Formula & Symmetry & Method & Remark & Result \\
\hline
YOI & R-3m & MACE-MPA-0+D3(BJ) (machine-learned potential) & - & unit cell volume (hexagonal axes) 426.7 Å³; number of formula units Z 6 \\
half-Heusler LuPtSb & F-43m & DFT (r2SCAN) & - & unit cell volume 273.8 Å³; number of atoms in the cell 12 \\
Au4Cu9Sr & I4/mcm & DFT (r2SCAN) & - & unit cell volume 880.3 Å³; number of atoms in the cell 56; volume per atom 15.72 Å³ \\
Ra3AsBr3 & Pm-3m & r²SCAN+rVV10 & - & unit cell volume 311.0 Å³; number of atoms in the cell 7 \\
Rh3Pu & R-3m & DFT (r2SCAN) & doubtful: a missing or small moment may come from starting with too little spin, or none & unit cell volume (hexagonal axes, 12 atoms) 187.6 Å³; volume per atom 15.63 Å³ \\
PtThSb & P-6m2 & DFT (r2SCAN) & - & unit cell volume 146.8 Å³; number of formula units Z 2 \\
ZrHfSi2 & Cmmm & DFT-PBE & - & unit cell volume 143.6 Å³; number of atoms in the cell 8 \\
Al2Pt3Ba & P6/mmm & DFT (r2SCAN) & - & unit cell volume (6 atoms) 114.1 Å³ \\
Cu2PrSi2 & I4/mmm & MACE-MPA-0 (machine-learned potential) & - & unit cell volume 169.4 Å³; number of formula units Z 2 \\
Ta2AlLaS8 & Cm & DFT-PBE & - & unit cell volume 579.5 Å³; number of formula units Z 2 \\
Ge2SbTe2 & P1 & vdW-DF3-opt2 & - & unit cell volume (Z = 2) 279.3 Å³ \\
CaPbO3 & Pnma & DFT (r2SCAN) & - & unit cell volume 273.6 Å³; number of formula units Z 4 \\
Mg2Bi2Sr6Te5 & R-3m & r²SCAN+rVV10 & - & unit cell volume (hexagonal axes) 1589 Å³; number of atoms in the cell 45 \\
HgHf3B4 & P-6m2 & DFT (r2SCAN) & - & unit cell volume (Z = 2) 203.5 Å³ \\
Al2InSb3 & P3m1 & PET-OMat-S (machine-learned potential) & - & unit cell volume 387.0 Å³; number of atoms in the cell 12 \\
BaAl2HfO6 & Imm2 & DFT-PBE & - & unit cell volume 225.7 Å³; number of formula units Z 2 \\
SnAg8Se6 & Pmn2_1 & MS2 & it relaxed far from the starting structure & unit cell volume (Z = 2) 677.1 Å³ \\
Zr3Te2S & R32 & DFT (r2SCAN) & - & unit cell volume (hexagonal axes, Z = 3) 400.3 Å³ \\
CrNaSi2O6 & C2/c & PBE+D3 & - & unit cell volume (40 atoms) 422.8 Å³ \\
Na2CsCl3 & P-3m1 & DFT (r2SCAN) & - & unit cell volume 165.9 Å³; number of atoms in the cell 6 \\
BiSb5Te9 & P3m1 & rVV10 & - & unit cell volume (Z = 1) 517.2 Å³ \\
Zn4SSe3 & Pm & PET-MAD-S 1.6+D3(BJ) (machine-learned potential) & - & unit cell volume 172.7 Å³; number of formula units Z 1 \\
SbP3 & R3 & SevenNet-0 (machine-learned potential) & doubtful: it relaxed to a cell whose proportions differ from the given one's by over 8% & unit cell volume (hexagonal axes, 12 atoms) 286.8 Å³ \\
InScBa3N4 & P2_1/m & DFT (r2SCAN) & - & unit cell volume 818.6 Å³; number of atoms in the cell 36; volume per atom 22.74 Å³ \\